First-principles data

K3NbO8 (space group I-42m) | MACE-MPA-0 (machine-learned potential) | volume of the conventional unit cell (24 atoms) 391.1 Å³
Ba2TiSnO6 (space group Fm-3m) | MACE-MPA-0 (machine-learned potential) | unit cell volume (Z = 4) 550.7 Å³
Y3AlO (space group Pm-3m) | r2SCAN | conventional cell volume 105.1 Å³ | number of formula units Z 1
barium titanium phosphide (BaTiP2) (space group C2/m, #12) | TM | unit cell volume (Z = 2) 177.7 Å³
iron nickel germanide (FeNiGe) (space group P-62m, #189) | r2SCAN | cell volume (Z = 3) 113.7 Å³
Sm4Re3Al5 (space group P21) | r2SCAN | unit-cell volume 478.3 Å³ | number of formula units Z 2 | volume per atom 19.93 Å³
copper silver cobalt bromide (CuAgCoBr4) (space group I-4, #82) | r2SCAN | unit-cell volume (14 atoms) 388.5 Å³
yttrium copper tin sulfide (YCuSnS3) (space group P2_1/m, #11) | PET-MAD-S 1.6 (machine-learned potential) | unit-cell volume 265.5 Å³ | number of formula units Z 2
UO2F2 (space group R-3m) | r²SCAN+D3(BJ) | unit cell volume (hexagonal axes, Z = 3) 235.9 Å³
Ge3PTa4 (space group C2, #5) | r²SCAN+SOC | cell volume (16 atoms) 275.4 Å³ | volume per atom 17.21 Å³
Mn(NH2)2F2 (space group C2/m) | r²SCAN+rVV10 | unit cell volume (18 atoms) 142.6 Å³
Ga2MgN4Si (space group I-42m, #121) | r2SCAN | unit cell volume (16 atoms) 175.5 Å³ | volume per atom 10.97 Å³